r2SCAN+SOC run on HgSnS (Cmcm) (remark: The undoped crystal's own electrons and holes change the coefficient by 10 μV/K or more up to 10²⁰ per cm³ at 300 K, up to 10²⁰ at 600 K and up to 10²⁰ at 900 K, and the second set's often at heavier doping and lower temperature too. Those values, of which some even have their sign reversed, hang on the overlap, and on giving electrons and holes the same relaxation time. r2SCAN can close a real gap. HSE06 gives these bands no gap) finished: intrinsic c-axis conductivity normalised by the relaxation time τ at 300 K = 98 ×10¹⁸ per Ω m s, intrinsic c-axis conductivity normalised by the relaxation time τ at 600 K = 110 ×10¹⁸ per Ω m s, intrinsic c-axis conductivity normalised by the relaxation time τ at 900 K = 110 ×10¹⁸ per Ω m s
PBE0 run on perovskite ScSmO3 (remark: 4f moments left out) finished: net spin moment = 0.00 μB/atom
LDA run on L12 Rh3Ta finished: heat of formation = -0.63 eV per atom
HSE06+SOC run on LuBi3O6 (R-3), electrons finished: Seebeck coefficient (1e+18 cm⁻³ doping, 900 K) = -735 μV/K, Seebeck coefficient (1e+19 cm⁻³ doping, 900 K) = -537 μV/K, Seebeck coefficient (1e+20 cm⁻³ doping, 900 K) = -339 μV/K, Seebeck coefficient (1e+21 cm⁻³ doping, 900 K) = -144 μV/K
r²SCAN run on SnRhNiTi (F-43m) finished: average Ti Bader charge = 1.45 e, average Ni Bader charge = -0.47 e, average Rh Bader charge = -1.21 e, average Sn Bader charge = 0.23 e
r2SCAN+rVV10 run on Mo2SeTe3 (C2/m), sheet, 2 layers finished: cleavage energy = 0.36 J/m2
r²SCAN run on wurtzite AlAs, at 600 K finished: upper cut-off frequency enclosing 50% of the integrated spectral thermal conductivity κ(ω) for 100 nm grains = 99 cm⁻¹, upper cut-off frequency enclosing 90% of the integrated spectral thermal conductivity κ(ω) for 100 nm grains = 156 cm⁻¹
r²SCAN run on SmCu4Ag (F-43m) finished: shear modulus G = 39.3 GPa, Young modulus = 106 GPa, Poisson's ratio (μ) = 0.35, density = 9.36 g/cm³, bulk modulus = 116 GPa, elastic anisotropy (universal index) = 0.03
r2SCAN+SOC run on Ca2SnTe3 (Immm), electrons finished: Seebeck coefficient (1e+18 cm⁻³ doping, 600 K) = -600 μV/K, Seebeck coefficient (1e+19 cm⁻³ doping, 600 K) = -402 μV/K, Seebeck coefficient (1e+20 cm⁻³ doping, 600 K) = -212 μV/K, Seebeck coefficient (1e+21 cm⁻³ doping, 600 K) = -45 μV/K
r²SCAN run on V2NiPt3 (Cmmm) finished: average Bader volume per V atom = 9.5 Å³, average Bader volume per Ni atom = 11.0 Å³, average Bader volume per Pt atom = 17.9 Å³
r²SCAN run on Sr2TlAtO6 (R3) finished: average electron effective mass = 0.39 m_e
HSE06 run on Ba2SiSe4 (P21/m), fluorine-on-selenium substitution, site 4f at 0.01 0.51 0.28 finished: (+/-) thermodynamic transition level above the valence band edge = 2.28 eV, (+/-) thermodynamic transition level below the conduction band edge = 0.97 eV
HSE06+SOC run on Al4CON2 (I-42m), mobile electrons finished: Seebeck coefficient (1e+18 cm⁻³ doping, 300 K) = -375 μV/K, Seebeck coefficient (1e+19 cm⁻³ doping, 300 K) = -187 μV/K, Seebeck coefficient (1e+20 cm⁻³ doping, 300 K) = -55 μV/K
HSE06+SOC run on InS (R3m), mobile electrons finished: (S²σ/τ)_max at T = 600 K = 13 ×10¹⁰ W/(m K² s), (S²σ/τ)_max at T = 900 K = 30 ×10¹⁰ W/(m K² s)
r2SCAN+rVV10 with HSE06 band edges run on AlGaAs2(112) [zincblende (110)]/MgAs4(100) heterojunction finished: valence band offset of AlGaAs2 with respect to MgAs4 = -0.27 eV, conduction band offset of AlGaAs2 with respect to MgAs4 = 0.08 eV
r2SCAN+U run on Pt2Pd2Ni4Zn3CdO16 (C2) finished: heat of formation = -1.15 eV per atom